Calculated properties

Compound; Functional; Remark; Result; experimental value
γ-Bi2MoO6 (120)/4H SiC (11-20) heterojunction; r2SCAN+rVV10 with HSE06 band edges; -; "valence offset (film less substrate) -1.39 eV; conduction offset (film less substrate) -1.49 eV"; -
cubic CaF2 (111)/rhombohedral NaErS2 (0001) heterojunction; r2SCAN+rVV10 with HSE06 band edges; 4f levels left out; "valence offset (film less substrate) -4.87 eV; conduction offset (film less substrate) 1.48 eV"; -
cubic BeS (110)/hexagonal GaN (10-10) heterojunction; r2SCAN+rVV10 with HSE06 band edges; -; "valence offset (film less substrate) 0.229 eV; conduction offset (film less substrate) 1.11 eV"; -
trigonal SrMg2As2 (0001)/cubic ZnSe (111)A heterojunction, lattice match 2; r2SCAN+rVV10 with HSE06 band edges; -; "valence offset (film less substrate) 0.282 eV; conduction offset (film less substrate) -0.202 eV"; -
I4/mmm SnF4(001) on P-4m2 Ga2AsP(100) [zincblende (110)], fit 2; r2SCAN+rVV10 with HSE06 band edges; -; "valence offset (film less substrate) -5.34 eV; conduction offset (film less substrate) -1.55 eV"; -
orthorhombic GeS (100)/hexagonal MgTe (10-10) heterojunction; r2SCAN+rVV10 with HSE06 band edges; -; "valence offset (film less substrate) 0.0811 eV; conduction offset (film less substrate) -1.34 eV"; -
Cmc21 Gd3GaO6(110) on Pnma GdAlO3(001); r2SCAN+rVV10 with HSE06 band edges; 4f levels left out; "valence offset (film less substrate) 0.00 eV; conduction offset (film less substrate) -1.51 eV"; -
cubic GaAs (100)/tetragonal Ba2OTe (001) heterojunction; r2SCAN+rVV10 with HSE06 band edges; -; "valence offset (film less substrate) 0.890 eV; conduction offset (film less substrate) -0.220 eV"; -
P63mc GaN(11-20) on Fm-3m Ba2MgWO6(111); r2SCAN+rVV10 with HSE06 band edges; -; "valence offset (film less substrate) 1.17 eV; conduction offset (film less substrate) 0.08 eV"; -
F-43m ZnSe(110) on I-42d MgSiAs2(110), fit 2; HSE; this method missed its lab check; "valence offset (film less substrate) -0.56 eV; conduction offset (film less substrate) 0.03 eV"; -
tetragonal CuInS2 (110)/cubic Ge (110) heterojunction; r2SCAN+rVV10 with HSE06 band edges; -; "valence offset (film less substrate) -1.04 eV; conduction offset (film less substrate) -0.522 eV"; -
Fm-3m NaCl(100) on Fm-3m HfO2(110); r2SCAN+rVV10 with HSE06 band edges; -; "valence offset (film less substrate) -1.28 eV; conduction offset (film less substrate) -0.0314 eV"; -
ferroelectric orthorhombic ZrO2 (210)/orthorhombic MgGeN2 (010) heterojunction; r2SCAN+rVV10 with HSE06 band edges; -; "valence offset (film less substrate) -1.53 eV; conduction offset (film less substrate) -0.20 eV"; -
rhombohedral BaTiO3 (11-20)/rhombohedral Ca2PI (10-14) heterojunction; r2SCAN+rVV10 with HSE06 band edges; -; "valence offset (film less substrate) -2.39 eV; conduction offset (film less substrate) -1.05 eV"; -
cubic KCl (100)/antifluorite Na2Te (111) heterojunction; r2SCAN+rVV10 with HSE06 band edges; -; "valence offset (film less substrate) -3.12 eV; conduction offset (film less substrate) 0.752 eV"; -
R3m KBrO3(11-20) on P-3m1 CaCd2P2(0001); r2SCAN+rVV10 with HSE06 band edges; -; "valence offset (film less substrate) -3.60 eV; conduction offset (film less substrate) -0.43 eV"; -
hexagonal BN (0001)/tetragonal AgAuF4 (101) heterojunction; r2SCAN+rVV10 with HSE06 band edges; -; "valence offset (film less substrate) 0.82 eV; conduction offset (film less substrate) 4.03 eV"; -
orthorhombic LaGaO3 (100)/perovskite LaRhO3 (100) heterojunction; r2SCAN+rVV10 with HSE06 band edges; -; "valence offset (film less substrate) -1.52 eV; conduction offset (film less substrate) 1.84 eV"; -
P-6m2 InSe(0001) on Fm-3m PbS(111); r2SCAN+rVV10 with HSE06 band edges; -; valence offset (film less substrate) -1.05 eV; -
tetragonal InGaP2 (100) [zincblende (110)]/cubic ZrO2 (110) heterojunction; r2SCAN+rVV10 with HSE06 band edges; -; "valence offset (film less substrate) 3.24 eV; conduction offset (film less substrate) 0.0222 eV"; -
orthorhombic Sb2S3 (100)/tetragonal Cu2ZnSnSe4 (100) heterojunction; r2SCAN+rVV10 with HSE06 band edges; -; "valence offset (film less substrate) -0.75 eV; conduction offset (film less substrate) 0.28 eV"; -
cubic HfO2 (111)/tetragonal YPO4 (100) heterojunction; r2SCAN+rVV10 with HSE06 band edges; -; "valence offset (film less substrate) 0.40 eV; conduction offset (film less substrate) -2.04 eV"; -
cubic AlSb (110)/cubic GaSb (110) heterojunction; r2SCAN+rVV10; -; valence offset (film less substrate) -0.40 eV; the interface of GaSb with AlSb: valence band offset = 0.4 eV (in size, superlattice, photoemission)
cubic GeTe (100)/hexagonal InGaO3 (11-20) heterojunction; r2SCAN+rVV10 with HSE06 band edges; -; "valence offset (film less substrate) 3.29 eV; conduction offset (film less substrate) 0.278 eV"; -